First-principles data

HSE06 + SOC predicts that electrons in La3AgSiS7 [P6_3] has a S (900 K, doping 1e+18 cm⁻³) of -645 μV K⁻¹, a S (900 K, doping 1e+19 cm⁻³) of -447 μV K⁻¹, a S (900 K, doping 1e+20 cm⁻³) of -248 μV K⁻¹ and a S (900 K, doping 1e+21 cm⁻³) of -50 μV K⁻¹.
r2SCAN + SOC gives holes in Sr2MgAsP [Cmc21] a S (900 K, doping 1e+18 cm⁻³) of 658 μV K⁻¹, a S (900 K, doping 1e+19 cm⁻³) of 461 μV K⁻¹, a S (900 K, doping 1e+20 cm⁻³) of 271 μV K⁻¹ and a S (900 K, doping 1e+21 cm⁻³) of 120 μV K⁻¹.
HSE06 + SOC predicts that electrons in AgCd2InS4 [I-42m] has a S (900 K, doping 1e+18 cm⁻³) of -415 μV K⁻¹, a S (900 K, doping 1e+19 cm⁻³) of -225 μV K⁻¹ and a S (900 K, doping 1e+20 cm⁻³) of -82 μV K⁻¹.
HSE06 + SOC predicts that electrons in Na3SnSi3O9F [C2/m] has a S (900 K, doping 1e+18 cm⁻³) of -552 μV K⁻¹, a S (900 K, doping 1e+19 cm⁻³) of -355 μV K⁻¹ and a S (900 K, doping 1e+20 cm⁻³) of -170 μV K⁻¹.
HSE06 gives electrons in TmRh3C [Pm-3m] a S (900 K, doping 1e+18 cm⁻³) of 9 μV K⁻¹, a S (900 K, doping 1e+19 cm⁻³) of 8 μV K⁻¹, a S (900 K, doping 1e+20 cm⁻³) of 3 μV K⁻¹ and a S (900 K, doping 1e+21 cm⁻³) of -28 μV K⁻¹.
HSE06 + SOC gives holes in Ag2HgGeS4 [Pc] a S (900 K, doping 1e+18 cm⁻³) of 733 μV K⁻¹, a S (900 K, doping 1e+19 cm⁻³) of 535 μV K⁻¹, a S (900 K, doping 1e+20 cm⁻³) of 340 μV K⁻¹ and a S (900 K, doping 1e+21 cm⁻³) of 163 μV K⁻¹.
r2SCAN + SOC predicts that holes in Ba3ZnON2 [P4/mmm] (remark: The undoped crystal's own electrons and holes change the coefficient by 10 μV/K or more up to 10¹⁸ per cm³ at 600 K and up to 10¹⁹ at 900 K, and the second set's often at heavier doping and lower temperature too. Those values, of which some even have their sign reversed, hang on the gap, and on giving electrons and holes the same relaxation time. r2SCAN usually makes a gap too narrow. HSE06 gives these bands a gap of 1.21 eV) has a S (900 K, doping 1e+18 cm⁻³) of -93 μV K⁻¹, a S (900 K, doping 1e+19 cm⁻³) of 268 μV K⁻¹, a S (900 K, doping 1e+20 cm⁻³) of 375 μV K⁻¹ and a S (900 K, doping 1e+21 cm⁻³) of 197 μV K⁻¹.
HSE06 + SOC predicts that electrons in beta-indium sulfide has a S (900 K, doping 1e+18 cm⁻³) of -427 μV K⁻¹, a S (900 K, doping 1e+19 cm⁻³) of -236 μV K⁻¹ and a S (900 K, doping 1e+20 cm⁻³) of -85 μV K⁻¹.